Calculated properties

Formula	Symmetry	Method	Unit cell volume (3 atoms) [Å³]
trigonal HfWN	#156	DFT-r2SCAN	40.76